Calculated properties

| crystal | symmetry | theory | CBM effective mass [m0] |
|---|---|---|---|
| AuO | C2/m | r2SCAN+rVV10 | 1.30 |